First-principles data

## RuAl2(001) [Fddd]/GaAs(111)B [F-43m] heterointerface
r2SCAN+rVV10 with HSE06 band edges results
valence band lineup (RuAl2 measured from GaAs): 0.649 eV
conduction band lineup (RuAl2 measured from GaAs): -0.0626 eV

## Cc Ga2Se3(010) on F-43m BP(110)
r2SCAN+rVV10 with HSE06 band edges results
valence band lineup (Ga2Se3 measured from BP): -0.79 eV
conduction band lineup (Ga2Se3 measured from BP): -0.68 eV

## Ga2O3(10-11) [R-3c]/GeO2(101) [P42/mnm] heterointerface
r2SCAN+rVV10 with HSE06 band edges results
valence band lineup (Ga2O3 measured from GeO2): -0.952 eV
conduction band lineup (Ga2O3 measured from GeO2): -0.0671 eV

## CoAsS(010) [Pca21]/KrF2(101) [I4/mmm] heterointerface
r2SCAN+rVV10 with HSE06 band edges results
valence band lineup (CoAsS measured from KrF2): 0.83 eV
conduction band lineup (CoAsS measured from KrF2): -2.03 eV

## Cmcm SnSe(111) on Pca21 HfO2(110)
r2SCAN+rVV10 with HSE06 band edges results
valence band lineup (SnSe measured from HfO2): 3.63 eV
conduction band lineup (SnSe measured from HfO2): -1.92 eV

## LiCl(100) [Fm-3m]/CuBSe2(110) [I-42d] heterointerface
r2SCAN+rVV10 with HSE06 band edges results
valence band lineup (LiCl measured from CuBSe2): -2.29 eV
conduction band lineup (LiCl measured from CuBSe2): 3.25 eV

## Ba3TiS5(001) [I4/mcm]/MgGeAs2(001) [I-42d] heterointerface
r2SCAN+rVV10 with HSE06 band edges results
valence band lineup (Ba3TiS5 measured from MgGeAs2): -0.03 eV
conduction band lineup (Ba3TiS5 measured from MgGeAs2): 0.66 eV

## InN(0001)A [P63mc]/Rb2TeCl6(111) [Fm-3m] heterointerface
r2SCAN+rVV10 with HSE06 band edges results
valence band lineup (InN measured from Rb2TeCl6): 0.17 eV
conduction band lineup (InN measured from Rb2TeCl6): -2.22 eV